First-principles data

Task: estimate the DFT (r2SCAN) result for MnP-type MoAs.
Answer: mean interband ε″ (800–2500 nm) 36